Simulation summary

Fe2Pd8Si in C2/m by r2SCAN → formation energy relative to the convex hull 76 meV per atom, cohesion energy 4.50 eV atom⁻¹, DOS at the Fermi level 0.54 per eV per atom, unrenormalized Sommerfeld coefficient γ<sub>0</sub> 14.1 mJ/(mol K²), mass density 10.38 g/cc
monoclinic Ca<sub>2</sub>Fe<sub>12</sub>P<sub>7</sub> in Pm by r2SCAN → formation energy relative to the convex hull 26 meV per atom, cohesion energy 4.47 eV atom⁻¹, DOS at the Fermi level 0.37 per eV per atom, unrenormalized Sommerfeld coefficient γ<sub>0</sub> 18.5 mJ/(mol K²), mass density 5.89 g/cc
orthorhombic dichromium carbide (Cr2C) in Pnma by r2SCAN → formation energy relative to the convex hull 51 meV per atom, cohesion energy 4.82 eV atom⁻¹, DOS at the Fermi level 0.68 per eV per atom, unrenormalized Sommerfeld coefficient γ<sub>0</sub> 4.83 mJ/(mol K²), mass density 6.41 g/cc
monoclinic TaPd<sub>2</sub>Pt<sub>8</sub> in C2/m by r2SCAN → formation energy relative to the convex hull 10 meV per atom, cohesion energy 5.96 eV atom⁻¹, DOS at the Fermi level 1.02 per eV per atom, unrenormalized Sommerfeld coefficient γ<sub>0</sub> 26.4 mJ/(mol K²), mass density 19.21 g/cc, formation energy E<sub>f</sub> calculated with spin–orbit coupling (SOC) -0.344 eV atom⁻¹
tetragonal SrCa<sub>2</sub>Mg<sub>3</sub> in P4/mmm by r2SCAN → formation energy relative to the convex hull 34 meV per atom, cohesion energy 1.92 eV atom⁻¹, DOS at the Fermi level 0.85 per eV per atom, unrenormalized Sommerfeld coefficient γ<sub>0</sub> 11.94 mJ/(mol K²), mass density 2.01 g/cc
TiRuRhZn in F-43m by r2SCAN → formation energy relative to the convex hull 52 meV per atom, cohesion energy 5.10 eV atom⁻¹, DOS at the Fermi level 0.69 per eV per atom, unrenormalized Sommerfeld coefficient γ<sub>0</sub> 6.56 mJ/(mol K²), mass density 9.51 g/cc
orthorhombic LaBiSb in Cmce by r2SCAN+rVV10 → formation energy relative to the convex hull 27 meV per atom, cohesion energy 4.18 eV atom⁻¹, DOS at the Fermi level 0.26 per eV per atom, unrenormalized Sommerfeld coefficient γ<sub>0</sub> 1.83 mJ/(mol K²), mass density 8.14 g/cc, formation energy E<sub>f</sub> calculated with spin–orbit coupling (SOC) -0.988 eV atom⁻¹
monoclinic La<sub>4</sub>Rh<sub>4</sub>Ge<sub>3</sub> in C2/c by r2SCAN → formation energy relative to the convex hull 0.0 meV per atom, cohesion energy 5.44 eV atom⁻¹, DOS at the Fermi level 0.42 per eV per atom, unrenormalized Sommerfeld coefficient γ<sub>0</sub> 10.9 mJ/(mol K²), mass density 8.35 g/cc